Calculated properties

Ti8RhCu3 [P4/mmm, #123] was studied in r2SCAN, where its Drude plasma energy ħΩ_p equals 3.08 eV, its r.m.s. Fermi speed equals 3.65 ×10⁵ m/s, its ρλ equals 19.7 ×10⁻¹⁶ Ω m², its lowest plasma frequency ωp equals 1.77 eV, its largest principal value of ωp equals 3.56 eV and its product of bulk resistivity and mean free path (ρ0λ) along the optimal axis equals 14.5 ×10⁻¹⁶ Ω m². Within r2SCAN, Y3Pd3Zn [Cmcm, #63] is found to have a Drude plasma energy ħΩ_p of 3.12 eV, a r.m.s. Fermi speed of 3.52 ×10⁵ m/s, a ρλ of 19.8 ×10⁻¹⁶ Ω m², a lowest plasma frequency ωp of 1.94 eV, a largest principal value of ωp of 4.11 eV and a product of bulk resistivity and mean free path (ρ0λ) along the optimal axis of 13.1 ×10⁻¹⁶ Ω m². Within r2SCAN, La12In3Al [P4/mmm, #123] is found to have a Drude plasma energy ħΩ_p of 3.31 eV, a r.m.s. Fermi speed of 3.22 ×10⁵ m/s, a ρλ of 16.0 ×10⁻¹⁶ Ω m², a lowest plasma frequency ωp of 3.19 eV, a largest principal value of ωp of 3.37 eV and a product of bulk resistivity and mean free path (ρ0λ) along the optimal axis of 15.3 ×10⁻¹⁶ Ω m². Sc2RuSi2 [C2/m, #12] was studied in r2SCAN, where its Drude plasma energy ħΩ_p equals 2.02 eV, its r.m.s. Fermi speed equals 2.13 ×10⁵ m/s, its ρλ equals 29.8 ×10⁻¹⁶ Ω m², its lowest plasma frequency ωp equals 1.61 eV, its largest principal value of ωp equals 2.34 eV and its product of bulk resistivity and mean free path (ρ0λ) along the optimal axis equals 21.4 ×10⁻¹⁶ Ω m². Within r2SCAN+rVV10, LaY2ScAs4 [P2/m] is found to have a Drude plasma energy ħΩ_p of 1.47 eV, a r.m.s. Fermi speed of 5.02 ×10⁵ m/s, a ρλ of 118 ×10⁻¹⁶ Ω m², a lowest plasma frequency ωp of 1.38 eV, a largest principal value of ωp of 1.64 eV and a product of bulk resistivity and mean free path (ρ0λ) along the optimal axis of 99.2 ×10⁻¹⁶ Ω m². Within r2SCAN, La6YAl2 [C2/m] is found to have a Drude plasma energy ħΩ_p of 2.00 eV, a r.m.s. Fermi speed of 2.52 ×10⁵ m/s, a ρλ of 34.0 ×10⁻¹⁶ Ω m², a lowest plasma frequency ωp of 1.20 eV, a largest principal value of ωp of 2.78 eV and a product of bulk resistivity and mean free path (ρ0λ) along the optimal axis of 19.1 ×10⁻¹⁶ Ω m². Within r2SCAN, Pd6ZnSb [P4/mmm, #123] is found to have a Drude plasma energy ħΩ_p of 3.85 eV, a r.m.s. Fermi speed of 3.50 ×10⁵ m/s, a ρλ of 13.5 ×10⁻¹⁶ Ω m², a lowest plasma frequency ωp of 3.71 eV, a largest principal value of ωp of 4.12 eV and a product of bulk resistivity and mean free path (ρ0λ) along the optimal axis of 11.4 ×10⁻¹⁶ Ω m². Within r2SCAN, BaSr2Ca6 [P4_2/mnm, #136] is found to have a Drude plasma energy ħΩ_p of 2.38 eV, a r.m.s. Fermi speed of 2.82 ×10⁵ m/s, a ρλ of 27.2 ×10⁻¹⁶ Ω m², a lowest plasma frequency ωp of 2.11 eV, a largest principal value of ωp of 2.85 eV and a product of bulk resistivity and mean free path (ρ0λ) along the optimal axis of 20.5 ×10⁻¹⁶ Ω m². Ir4SnSi3 [Pm, #6] was studied in r2SCAN, where its Drude plasma energy ħΩ_p equals 4.37 eV, its r.m.s. Fermi speed equals 4.85 ×10⁵ m/s, its ρλ equals 13.8 ×10⁻¹⁶ Ω m², its lowest plasma frequency ωp equals 2.38 eV, its largest principal value of ωp equals 6.29 eV and its product of bulk resistivity and mean free path (ρ0λ) along the optimal axis equals 7.51 ×10⁻¹⁶ Ω m². Within r2SCAN, Pd13Zn3 [Amm2] is found to have a Drude plasma energy ħΩ_p of 4.26 eV, a r.m.s. Fermi speed of 3.31 ×10⁵ m/s, a ρλ of 10.6 ×10⁻¹⁶ Ω m², a lowest plasma frequency ωp of 4.16 eV, a largest principal value of ωp of 4.45 eV and a product of bulk resistivity and mean free path (ρ0λ) along the optimal axis of 9.56 ×10⁻¹⁶ Ω m². Zr6ZnSn2 [P-62m] was studied in r2SCAN, where its Drude plasma energy ħΩ_p equals 2.88 eV, its r.m.s. Fermi speed equals 2.73 ×10⁵ m/s, its ρλ equals 17.2 ×10⁻¹⁶ Ω m², its lowest plasma frequency ωp equals 1.95 eV, its largest principal value of ωp equals 4.15 eV and its product of bulk resistivity and mean free path (ρ0λ) along the optimal axis equals 8.32 ×10⁻¹⁶ Ω m². Within r2SCAN, Hf6RuSb2 [P-62m, #189] is found to have a Drude plasma energy ħΩ_p of 3.25 eV, a r.m.s. Fermi speed of 3.66 ×10⁵ m/s, a ρλ of 18.2 ×10⁻¹⁶ Ω m², a lowest plasma frequency ωp of 1.76 eV, a largest principal value of ωp of 5.06 eV and a product of bulk resistivity and mean free path (ρ0λ) along the optimal axis of 7.93 ×10⁻¹⁶ Ω m². Zr2Co3Ge4 [Cmce] was studied in r2SCAN, where its Drude plasma energy ħΩ_p equals 2.24 eV, its r.m.s. Fermi speed equals 2.31 ×10⁵ m/s, its ρλ equals 25.3 ×10⁻¹⁶ Ω m², its lowest plasma frequency ωp equals 1.92 eV, its largest principal value of ωp equals 2.68 eV and its product of bulk resistivity and mean free path (ρ0λ) along the optimal axis equals 17.4 ×10⁻¹⁶ Ω m². IrZn3 [P6_3/mmc, #194] was studied in r2SCAN, where its Drude plasma energy ħΩ_p equals 6.06 eV, its r.m.s. Fermi speed equals 7.65 ×10⁵ m/s, its ρλ equals 10.7 ×10⁻¹⁶ Ω m², its lowest plasma frequency ωp equals 5.53 eV, its largest principal value of ωp equals 7.01 eV and its product of bulk resistivity and mean free path (ρ0λ) along the optimal axis equals 8.24 ×10⁻¹⁶ Ω m². Mg3Ga2 [P4/mbm, #127] was studied in r2SCAN, where its Drude plasma energy ħΩ_p equals 6.92 eV, its r.m.s. Fermi speed equals 9.92 ×10⁵ m/s, its ρλ equals 10.9 ×10⁻¹⁶ Ω m², its lowest plasma frequency ωp equals 5.51 eV, its largest principal value of ωp equals 9.10 eV and its product of bulk resistivity and mean free path (ρ0λ) along the optimal axis equals 6.96 ×10⁻¹⁶ Ω m². BiZr4N2S [P-6m2, #187] was studied in r2SCAN, where its Drude plasma energy ħΩ_p equals 4.02 eV, its r.m.s. Fermi speed equals 4.82 ×10⁵ m/s, its ρλ equals 16.4 ×10⁻¹⁶ Ω m², its lowest plasma frequency ωp equals 3.29 eV, its largest principal value of ωp equals 4.34 eV and its product of bulk resistivity and mean free path (ρ0λ) along the optimal axis equals 14.0 ×10⁻¹⁶ Ω m².